Within r2SCAN+rVV10, La$_{4}$Sb$_{2}$PS (#10) is found to have a mean energy of the filled antimony 5p states measured from the Fermi level of -2.08 eV, a phosphorus 3p occupation number per atom of 3.8, a mean energy of the filled phosphorus 3p states measured from the Fermi level of -2.55 eV, a sulfur 3p occupation number per atom of 4.6 and a mean energy of the filled sulfur 3p states measured from the Fermi level of -4.32 eV.